Simulation summary

1. Al4GaN5 [I4/m]: HSE06 unit cell volume 168.6 Å³, number of atoms in the cell 20, volume per atom 8.432 Å³